First-principles data

crystal  symmetry  case  functional  remark  formation energy [eV/atom]
Hg2SeTe  R3m, no. 160  -  SCAN  doubtful: it includes the strain energy of another functional's geometry  -0.2
scandium gallium rhodium oxide (ScGa2RhO6)  P-1, no. 2  -  r²SCAN  -  -2.2
La2Ag4Zn3Al  P-4m2  -  r²SCAN  -  -0.3
Fe3SnCd2 intermetallic  P4/mmm, no. 123  -  HSE06  doubtful: it includes the strain energy of another functional's geometry  0.5
FeBe5 intermetallic  F-43m, no. 216  -  r²SCAN  -  0.0
HfSTe  P-3m1, no. 164  random mixed crystal  r²SCAN+rVV10  -  -1.4
Sr2Co2O5  P1  -  r²SCAN+U  -  -2.1
BaSr3Au3 intermetallic  Cmcm, no. 63  -  r²SCAN  -  -0.7